Computed values

monoclinic GeSeS in P2<sub>1</sub>/c, #14 / r2SCAN+D4 / highest directional κ<sub>L</sub> at 300 K (r2SCAN+vdW): 3.2 W/(m K)
tetragonal Ni<sub>6</sub>Ga<sub>4</sub>AlTl in I4/mmm, #139 / HSE06 / lowest zone-centre optic mode frequency (negative when imaginary): 63.45 1/cm
tetragonal Ta<sub>2</sub>W<sub>2</sub>Ru in I4/mmm, #139 / PBEsol / lowest zone-centre optic mode frequency (negative when imaginary): 103.1 1/cm / phonon-limited in-plane resistivity ρ<sub>ab</sub> at 300 K: 33.14 μΩ·cm / ρ<sub>c</sub> (phonon-limited, 300 K): 42.09 μΩ·cm / total EPC strength λ: 0.879 / electron MFP at 300 K: 4.454 nm
monoclinic ordered MgSiAs<sub>0.5</sub>P<sub>1.5</sub> in C2, #5, O<sub>P</sub>, site 2b at 0 0.72 0.5 / r2SCAN with HSE06 band edges / emission FWHM at 300 K for hole capture in charge state 0: 0.38 eV
monoclinic MgBeCd<sub>4</sub>Se<sub>2</sub>Te<sub>4</sub> in C2, #5, -1% uniaxial strain along [010] / r2SCAN / length of lattice vector a: 6.271 Å / b-axis lattice constant: 18.39 Å / c-axis length: 6.280 Å / D<sub>calc</sub>: 5.280 g/cc / average distance from each atom to its closest neighbor: 2.595 Å / smallest first-neighbour distance of cadmium: 2.678 Å
monoclinic ordered Rb<sub>0.5</sub>Li<sub>0.5</sub>ReO<sub>4</sub> in C2/m, #12 / r2SCAN / average net Bader charge per Rb atom: 0.93 e / average net Bader charge per Li atom: 0.92 e / average net Bader charge per Re atom: 2.92 e / average net Bader charge per O atom: -0.96 e
NbMoS4 in R3m, +4.5% shear strain between [11-20] and [1-100] / r2SCAN / density of states within about 0.2 eV of the Fermi energy: 0.432 states/eV per atom
LaMnIrSi2 in I-4m2 / r2SCAN / shear modulus G: 83.9 GPa / E-modulus: 207 GPa / Poisson ratio: 0.23 / D<sub>calc</sub>: 8.30 g/cc / bulk modulus −V(∂P/∂V): 128 GPa / universal anisotropy index A^U: 0.18
monoclinic Re<sub>2</sub>OCl<sub>8</sub> in C2/m, #12 / r2SCAN+rVV10 shifted to the HSE06 gap / refractive index at 589 nm at 23° to the c axis: 1.47 / refractive index for 589 nm light polarised at an angle of 16° to the a-axis: 2.50 / refractive index for 589 nm light polarised parallel to the b-axis: 2.60
hexagonal RbGe<sub>3</sub>TaO<sub>9</sub> in P-6c2, #188 / r2SCAN / m* of holes parallel to the (001) plane: 14 mₑ / m<sub>h</sub>* along c: 1.4 mₑ
orthorhombic BaSnO<sub>2</sub> in Pmmn, #59 / mBEEF / strong optical absorption onset E<sub>onset</sub> at 10 μm⁻¹: 1.641 eV / reflectance R at λ = 589 nm: 9.670 % / refractive index at a wavelength of 589 nm: 1.831 / extinction coefficient at 589 nm: 0.305 / refractive index at a wavelength of 193 nm: 2.006 / extinction coefficient at 193 nm: 1.028
orthorhombic ordered Mg<sub>0.5</sub>Zn<sub>0.5</sub>Te in Pmn2<sub>1</sub>, #31 / HSE06 / computed direct band gap: 2.651 eV
cubic In<sub>3</sub>NbS<sub>4</sub> in I-43m, #217 / PBEsol / atomic volume: 25.8 A^3/atom
monoclinic Na<sub>2</sub>In<sub>2</sub>TeS<sub>6</sub> in C2/m, #12 / r2SCAN + spin-orbit coupling / spin splitting ΔE<sub>VB</sub>: 0.00 meV / spin-splitting coefficient α<sub>VB</sub>: 0.00 eV Å / spin splitting of the conduction band: 0.00 meV / conduction-band spin-splitting constant α: 0.00 eV Å
CaPbO3 in Pnma / HSE06 / computed direct gap E<sub>g</sub>^dir: 1.71 eV / computed E<sub>g</sub> (with SOC): 1.70 eV
cubic Zr<sub>3</sub>Pt<sub>3</sub>As<sub>4</sub> in I-43d, #220 / r2SCAN / electron effective mass m*: 1.10 mₑ
tetragonal La<sub>2</sub>Ir<sub>4</sub>ZnGe<sub>3</sub> in P-4m2, #115 / r2SCAN / imaginary part of the interband dielectric function at 0.5 eV: 38 / imaginary part of the interband dielectric function at 0.75 eV: 28 / imaginary part of the interband dielectric function at 1 eV: 26 / imaginary part of the interband dielectric function at 1.25 eV: 23 / imaginary part of the interband dielectric function at 1.5 eV: 25 / imaginary part of the interband dielectric function at 2 eV: 21
orthorhombic LaBiScO<sub>2</sub> in Cmcm, #63 / HSE06 / computed E<sub>g</sub>: 0.00 eV
rhombohedral TiSn(BO<sub>3</sub>)<sub>2</sub> in R-3, #148 / r2SCAN / stiffness matrix element C<sub>11</sub>: 282 GPa / stiffness matrix element C<sub>12</sub>: 83.0 GPa / stiffness matrix element C<sub>13</sub>: 84.3 GPa / stiffness matrix element C<sub>33</sub>: 120 GPa / stiffness matrix element C<sub>44</sub>: 36.5 GPa / stiffness matrix element C<sub>14</sub>: 15.1 GPa
tetragonal Ti<sub>3</sub>TaFe<sub>2</sub> in P4/mmm, #123 / r2SCAN / site-resolved magnetic moment (Fe): 1.12 Bohr magnetons
rhombohedral Sr<sub>2</sub>Pt<sub>6</sub>SiP in R-3m, #166 / r2SCAN / Pt–P nearest-neighbor distance: 2.35 Å / Pt–Si nearest-neighbor distance: 2.41 Å / Sr–Pt nearest-neighbor distance: 3.23 Å
cubic Na<sub>6</sub>CdCl<sub>8</sub> in Fm-3m, #225, Li<sub>Cd</sub> / r2SCAN with HSE06 band edges / ZPL of the conduction-band-to-defect transition (initial charge state 0): 4.70 eV / relaxation energy for electron capture in charge state 0: 1.72 eV / mean phonon energy ħω for electron capture at q = 0: 28 meV / lower limit of the Huang-Rhys parameter for electron capture at q = 0: 61.4 / classical barrier height E<sub>b</sub> for radiationless electron capture at defect charge 0: 1.29 eV / emission peak energy for radiative electron capture in charge state 0: 2.98 eV
(110)-oriented orthorhombic MgHf<sub>3</sub>Pt<sub>2</sub> surface in Pmc2<sub>1</sub>, #26, 7.8 Å film / r2SCAN / work function Φ: 3.59 eV
monoclinic Sn<sub>8</sub>O<sub>8</sub>(TeO<sub>4</sub>)(SO<sub>4</sub>)<sub>7</sub> in C2, #5, carriers: electrons / HSE06 / m<sub>e</sub>* (HSE06, lightest direction): 0.75 mₑ / m<sub>e</sub>* (HSE06, heaviest direction): 1.10 mₑ / assured HSE06 electron DOS effective mass: 0.87 mₑ / n-type Fermi surface complexity factor N<sub>v</sub>*K* from HSE06: 0.9 / assured n-type complexity factor calculated with the HSE06 hybrid functional: 0.9 / minimum vertical separation between the two lowest conduction bands near the CBM (HSE06): 1.2 eV